Computed values

1. IrCo3Ag (space group R3m): DFT (PBEsol) spin polarisation near the Fermi level -33.47 %, largest spin moment on one atom 1.681 μB
2. monoclinic In3TiCu2O6 (space group No. 12): HSE06 hybrid DFT (remark: doubtful) spin polarisation near the Fermi level -0.46 %
3. RhPd4Ni4, (100) thin film, ca. 8 Å thick, in the ordered crystal's own setting: BEEF-vdW spin polarisation near the Fermi level -62.49 %, largest spin moment on one atom 0.992 μB
4. full-Heusler MnCo2Al: mBEEF spin polarisation near the Fermi level 30.59 %, largest spin moment on one atom 2.963 μB
5. orthorhombic RuPd2Au6 (space group No. 71): GAM spin polarisation near the Fermi level -61.17 %
6. double perovskite Ba2FeWO6 (space group No. 225), Au incorporated on the Fe sublattice (Au_Fe), 1 of 4 replaced: WC (remark: doubtful) spin polarisation near the Fermi level -81.38 %
7. orthorhombic Hf3MoZr2C2N4 (space group No. 38): HSE06 hybrid DFT (remark: doubtful) spin polarisation near the Fermi level -14.05 %
8. monoclinic Ag5Cu3 (space group No. 12), Co incorporated on the Cu sublattice (Co_Cu) (12-fold site), 1 of 9 replaced: HSE06 hybrid DFT spin polarisation near the Fermi level -1.75 %, net spin moment of the cell 1.977 μB, largest spin moment on one atom 2.001 μB
9. tetragonal MnCo2Ni9 (space group No. 123), at 4 GPa: AM05 spin polarisation near the Fermi level -56.11 %, largest spin moment on one atom 3.191 μB